Computed values

r2SCAN run on CaAgAu2Ga2 (P-3m1) finished: Fermi-level DOS including spin-orbit effects = 0.31 per eV per atom
r2SCAN run on BaAu2Zn9 (I4_1/amd) finished: Fermi-level DOS including spin-orbit effects = 0.32 per eV per atom